Calculated properties

- tantalum dioxyfluoride (TaO2F) (space group Pmma): derived from perturbation theory for the dielectric response (r2SCAN) greatest of the three principal refractive indices 2.15, largest principal Born effective charge of Ta 9.08 e